Calculated properties

Within GFN1-xTB (tight binding), monoclinic AlGa₇P₆Sb₂ (space group Pm, No. 6) is found to have a unit cell volume of 377.7 Å³, a number of formula units Z of 1 and a volume per atom of 23.60 Å³.
Within GFN1-xTB (tight binding), rhombohedral TaSi₄C₃Ge₂ (space group R3m, No. 160) is found to have a unit cell volume (hexagonal axes) of 435.1 Å³, a number of atoms in the cell of 30 and a volume per atom of 14.50 Å³.
trigonal Ga₄In₂P₃Sb₃ (space group P3m1, No. 156) was studied in r2SCAN+SOC, where its unit cell volume (12 atoms) equals 315.5 Å³ and its volume per atom equals 26.29 Å³.
Within GGA-PBEsol, HfTiLi2 (space group P4mm) is found to have a unit cell volume of 77.05 Å³ and a number of formula units Z of 1.
monoclinic WO₂ (space group P2₁/c, No. 14) was studied in PET-OMAD-S (machine-learned potential), where its unit cell volume (12 atoms) equals 118.6 Å³ and its volume per atom equals 9.882 Å³.
orthorhombic ordered W₀.₅Mo₀.₅S₃ (space group Cmmm, No. 65) was studied in PET-OMAD-S (machine-learned potential), where its unit cell volume (48 atoms) equals 1295 Å³.
cubic ZnRh₂Mn (space group Fm3̄m, No. 225) was studied in r²SCAN, where its unit cell volume equals 216.3 Å³ and its number of formula units Z equals 4.
Within r²SCAN, trigonal Cu₃CsO₂ (space group P3̄m1, No. 164) is found to have a unit cell volume (Z = 1) of 126.2 Å³.
Within PET-OMat-S (machine-learned potential), bcc Ag is found to have a unit cell volume (2 atoms) of 35.81 Å³ and a volume per atom of 17.91 Å³.
monoclinic ordered SnSe₀.₅S₁.₅ (space group Cm, No. 8) was studied in r2SCAN+rVV10, where its unit cell volume equals 287.3 Å³ and its number of atoms in the cell equals 12.
orthorhombic GaTmBa₂Se₅ (space group Cmc2₁, No. 36) was studied in r2SCAN+rVV10, where its unit cell volume equals 1033 Å³ and its number of atoms in the cell equals 36.
Within r²SCAN, rhombohedral Au₄Mg₂YLa (space group R3̄m, No. 166) is found to have a unit cell volume (hexagonal axes, Z = 3) of 529.4 Å³ and a volume per atom of 22.06 Å³.
zinc-blende CdSe was studied in revPBE+D3(BJ), where its unit cell volume equals 226.8 Å³ and its number of formula units Z equals 4.
CaCl2-type CaBr₂ (space group Pnnm, No. 58) was studied in rev-vdW-DF2, where its unit cell volume equals 193.3 Å³, its number of atoms in the cell equals 6 and its volume per atom equals 32.21 Å³.
orthorhombic MoBiN₃ (space group Pmc2₁, No. 26) was studied in r2SCAN-L, where its unit cell volume equals 143.7 Å³, its number of formula units Z equals 2 and its volume per atom equals 14.37 Å³.
Within optPBE-vdW, CaZn2GaAl (space group F222) is found to have a unit cell volume (20 atoms) of 392.2 Å³.
Within HSE06, monoclinic LiBO₂ is found to have a unit cell volume of 152.8 Å³ and a number of formula units Z of 4.
Within vdW-DF-cx, CaBi2Te4 (space group R-3m) is found to have a unit cell volume (hexagonal axes, 21 atoms) of 702.7 Å³.
cubic Cd₄Te₃Se (space group P4̄3m, No. 215) was studied in Stillinger-Weber (force field), where its unit cell volume equals 258.6 Å³ and its number of formula units Z equals 1.
Within r2SCAN+U, BaTiO3 (space group Cmc21) is found to have a unit cell volume of 378.0 Å³, a number of formula units Z of 4 and a volume per atom of 18.90 Å³.
Within SevenNet-l3i5 (machine-learned potential), K5AgTe3 (space group P-62m) is found to have a unit cell volume (9 atoms) of 414.2 Å³.
Within r²SCAN, NdZn2 (space group Imma) is found to have a unit cell volume of 253.0 Å³ and a number of atoms in the cell of 12.
Within r²SCAN, monoclinic Nb₈C (space group P2₁/m, No. 11) is found to have a unit cell volume (72 atoms) of 1206 Å³.
Within r²SCAN, LaPd2Al3 (space group Cmcm) is found to have a unit cell volume of 456.0 Å³ and a number of formula units Z of 4.